DFT results

Within r²SCAN with HSE06 band edges, gallium on the sulfur site in hexagonal gallium(III) sulfide (at (0.0, 0.35, 0.87), Wyckoff 6a) (remark: further charges may be stable) is found to have a unpaired electrons (charge +3) of 0.00, a unpaired electrons (charge +2) of 1, a unpaired electrons (charge +1) of 0.00 and a unpaired electrons (charge -1) of 0.00.
A europium substitutional on indium in AsInTeZn (space group No. 160) was studied in r²SCAN+rVV10 with HSE06 band edges (remark: further charges may be stable), where its unpaired electrons (charge 0) equals 6 and its unpaired electrons (charge -1) equals 7.
Within r²SCAN with HSE06 band edges, a lanthanum substitutional on barium in barium calcium tungstate (space group No. 87) (remark: further charges may be stable) is found to have a unpaired electrons (charge +1) of 0.00 and a unpaired electrons (charge 0) of 1.
Fe on Cd's site in Cd4Se3S (space group Pmn21) (site 2a at 0 0.83 0.48) was studied in r²SCAN+rVV10 with HSE06 band edges, where its unpaired electrons (charge +1) equals 5 and its unpaired electrons (charge 0) equals 4.
A europium substitutional on zinc in zinc pyroarsenate (space group No. 15) (Wyck. 8f, x/a = 0.16, y/b = 0.32, z/c = 0.17) was studied in r²SCAN with HSE06 band edges, where its unpaired electrons (charge +1) equals 6 and its unpaired electrons (charge 0) equals 7.
A nickel substitutional on gallium in luzonite-type Ga3InP4 (space group No. 215) was studied in r²SCAN with HSE06 band edges, where its unpaired electrons (charge 0) equals 3, its unpaired electrons (charge -1) equals 2 and its unpaired electrons (charge -2) equals 1.
Within r²SCAN with HSE06 band edges, an oxygen substitutional on fluorine in BFN2Sr2 (space group No. 62) (remark: further charges may be stable) is found to have a unpaired electrons (charge 0) of 1 and a unpaired electrons (charge -1) of 0.00.
Within r²SCAN+rVV10 with HSE06 band edges, a vacant hydrogen site in C13H8AgF3N2O3S2 (space group No. 2) (Wyckoff position 2i (0.47, 0.64, 0.51)) is found to have a unpaired electrons (charge +1) of 0.00, a unpaired electrons (charge 0) of 1 and a unpaired electrons (charge -1) of 0.00.
Within r²SCAN with HSE06 band edges, a gold substitutional on indium in indium gallium zinc oxide (space group No. 160) is found to have a unpaired electrons (charge +2) of 0.00, a unpaired electrons (charge +1) of 1, a unpaired electrons (charge 0) of 0.00 and a unpaired electrons (charge -1) of 1.
Within r²SCAN with HSE06 band edges, a native strontium interstitial in S4Sc2Sr (space group No. 62) (remark: further charges may be stable) is found to have a unpaired electrons (charge +2) of 0.00 and a unpaired electrons (charge +1) of 1.
Within r²SCAN with HSE06 band edges, a fluorine substitutional on oxygen in orthorhombic lanthanum gallate (8d: 0.23, 0.54, 0.73) (remark: further charges may be stable) is found to have a unpaired electrons (charge +1) of 0.00 and a unpaired electrons (charge 0) of 1.
Within r²SCAN with HSE06 band edges, a lanthanum substitutional on strontium in InO6RhSr3 (space group No. 167) (remark: further charges may be stable) is found to have a unpaired electrons (charge +1) of 0.00 and a unpaired electrons (charge 0) of 1.
A nitrogen substitutional on oxygen in strontium germanate (space group No. 2) (Wyckoff position 2i (0.31, 0.63, 0.67)) was studied in r²SCAN with HSE06 band edges, where its unpaired electrons (charge +3) equals 2, its unpaired electrons (charge +1) equals 0.00, its unpaired electrons (charge 0) equals 1 and its unpaired electrons (charge -1) equals 0.00.
Within r²SCAN+rVV10 with HSE06 band edges, interstitial Cu in SI2O6 (space group C2/c) (remark: further charges may be stable) is found to have a unpaired electrons (charge +2) of 1 and a unpaired electrons (charge +1) of 0.00.
O vacancy in β′-MoO3 (space group P21/c) (site 4e at 0.21 0.05 0.5) was studied in r²SCAN with HSE06 band edges (remark: further charges may be stable), where its unpaired electrons (charge +2) equals 0.00 and its unpaired electrons (charge +1) equals 1.
Within r²SCAN with HSE06 band edges, N on O's site in Te2O5 (space group P21) (site 2a at 0.03 0.65 0.1) is found to have a unpaired electrons (charge +3) of 0.00, a unpaired electrons (charge +2) of 1, a unpaired electrons (charge +1) of 0.00, a unpaired electrons (charge 0) of 1 and a unpaired electrons (charge -1) of 0.00.